{"formula": "Hf2RhPd", "sg": "C2/m, No. 12", "xc": "r2SCAN", "mean atomic volume [Å^3/atom]": 18.1}
{"formula": "alpha-titanium", "sg": "P6_3/mmc, No. 194", "xc": "r2SCAN", "average second-order on-site IFC of Ti atoms [N/m]": 112}
{"formula": "C", "sg": "Fd-3m", "expt.": "highest zone-centre phonon 1331 cm⁻¹ (diamond, Raman)", "xc": "r2SCAN+rVV10", "remark": "without LO-TO splitting", "ω_max(Γ) [cm-1]": 1326}
{"formula": "Ti2Ni2PdPtAl2", "sg": "P-4m2, No. 115", "xc": "r2SCAN", "3d-projected local density of states at the Fermi level per eV per titanium atom": 1.33, "3d-projected local density of states at the Fermi level per eV per nickel atom": 0.94, "4d-projected local density of states at the Fermi level per eV per palladium atom": 0.36, "5d-projected local density of states at the Fermi level per eV per platinum atom": 0.38, "3p-projected local density of states at the Fermi level per eV per aluminum atom": 0.37}
{"formula": "LaZrIn2", "sg": "P4/mmm, No. 123", "xc": "r2SCAN", "imaginary part of the interband dielectric function at 3 eV": 15, "imaginary part of the interband dielectric function at 5 eV": 11}
{"formula": "Ba2TiMn3As4O2", "sg": "Fmmm, No. 69", "xc": "PBEsol", "remark": "not the ground state", "calculated density [g/cm^3]": 6.285, "nearest-neighbor distance averaged over all atoms [Å]": 2.387, "unit-cell edge length a [Å]": 7.802, "b-axis length [Å]": 8.085, "c [Å]": 13.72, "average distance from Ti to its 2 nearest neighbors [Å]": 1.973}
{"formula": "BaAl(BO3)F2", "sg": "P63/m", "xc": "r2SCAN", "u_rms of Ba along c at 298 K [Å]": 0.086, "u_rms,⊥c(Ba, 298 K) [Å]": 0.090, "u_rms of Al along c at 298 K [Å]": 0.084, "u_rms,⊥c(Al, 298 K) [Å]": 0.071, "u_rms of B along c at 298 K [Å]": 0.091, "u_rms,⊥c(B, 298 K) [Å]": 0.070}
{"formula": "Na2BaThF8", "sg": "C2, No. 5", "xc": "r2SCAN", "E_form [eV/atom]": -3.91}
{"formula": "NdZnPO", "sg": "R-3m, No. 166", "case": "conduction-band electrons", "xc": "HSE06", "thermopower at 600 K for a doping level of 1e+18 cm⁻³ [uV/K]": -682, "thermopower at 600 K for a doping level of 1e+19 cm⁻³ [uV/K]": -484, "thermopower at 600 K for a doping level of 1e+20 cm⁻³ [uV/K]": -289, "thermopower at 600 K for a doping level of 1e+21 cm⁻³ [uV/K]": -110}
{"formula": "W2AlGe3", "sg": "P4mm, No. 99", "xc": "r2SCAN", "D(EF) [per eV per atom]": 0.33}
{"formula": "InCrO4", "sg": "Cmcm, No. 63", "xc": "r2SCAN+U", "distance to the convex hull [meV atom⁻¹]": 73, "calculated density [g/cm^3]": 4.86}
{"formula": "Sr2LaNbO6", "sg": "P2_1/c, No. 14", "case": "holes", "xc": "HSE06 with spin–orbit coupling", "remark": "The holes are so heavy that they may hop rather than move in bands, which the calculation assumes", "thermopower at 600 K for a doping level of 1e+18 cm⁻³ [uV/K]": 821, "thermopower at 600 K for a doping level of 1e+19 cm⁻³ [uV/K]": 622, "thermopower at 600 K for a doping level of 1e+20 cm⁻³ [uV/K]": 424, "thermopower at 600 K for a doping level of 1e+21 cm⁻³ [uV/K]": 224}
{"formula": "Bi10O12(SeO4)3", "sg": "C2, No. 5", "xc": "r2SCAN", "number of electrons in occupied 2p states per O atom": 4.9, "occupied O 2p band center relative to the valence band maximum [eV]": -2.55}
{"formula": "SrIn(BF4)F2", "sg": "P1", "xc": "HSE06", "clamped-ion dielectric permittivity ε(∞)": 2.32, "RI": 1.52, "double refraction": 0.046, "normal-incidence reflectance below the band gap": 0.043, "clamped-ion polarisability [Å³ per formula unit]": 11.0}
{"formula": "Ta5NbC4", "sg": "P4/m", "case": "at 3 GPa", "xc": "r2SCAN", "dilatation ΔV/V [%]": -1.004}
{"formula": "Ag2AuIn", "sg": "R3m, No. 160", "case": "using the Ag2ZnIn cell parameters", "xc": "LAK", "remark": "doubtful", "mean Fermi speed [10⁵ m/s]": 10.59}
{"formula": "TaCuAl2", "sg": "P4/mmm, No. 123", "xc": "LDA", "lowest zone-centre optic mode frequency (negative when imaginary) [cm-1]": 129.4}
{"formula": "Ti3Al2Si4", "sg": "Imm2, No. 44", "xc": "r2SCAN", "calculated bandgap energy [eV]": 0.00}
{"formula": "amorphous Hf20.5Nb11O68.5", "xc": "r2SCAN+rVV10", "remark": "a learned potential made the glass", "mass density (ρ) [g/cm^3]": 7.70}
{"formula": "TlNi2S2", "sg": "I4/mmm, No. 139", "xc": "r2SCAN", "ρ × λ (worst axis) [×10⁻¹⁶ Ω m²]": 91.0}
{"formula": "Ba2Cd3AgGe4", "sg": "C222, No. 21", "xc": "vdW-DF3-opt1", "mean atomic volume [Å^3/atom]": 23.8}
{"formula": "MoP2", "sg": "C2/m", "case": "at 9 GPa", "xc": "HSE06", "density of states within about 0.2 eV of the Fermi energy [states/eV per atom]": 0.109}
{"formula": "DyMgPd", "sg": "P-62m, No. 189", "xc": "r2SCAN", "mean Bader effective charge QB of Dy [e]": 1.43, "mean Bader effective charge QB of Mg [e]": 1.35, "mean Bader effective charge QB of Pd [e]": -2.78}
{"formula": "Ba6PtAu", "sg": "P-31c, No. 163", "xc": "r2SCAN", "saturation magnetization [T]": 0.014, "spin polarization P at the Fermi energy [%]": 2}